Calculated properties

La2GaAl2Sn in Imm2 was studied in r²SCAN, where its cell volume V (12 atoms) equals 308.8 Å³.
Within PBEsol, Hf3Ta2C3N2 in I4/mmm, #139 is found to have a cell volume of 227.7 Å³ and a number of formula units Z of 2.
Cu2CrCl5 in Cm, #8 was studied in PBE, where its volume of the conventional unit cell equals 347.8 Å³ and its number of atoms in the cell equals 16.
Within r2SCAN+U, LaMnF6 in P42/m, #84 is found to have a unit cell volume (Z = 2) of 211.0 Å³.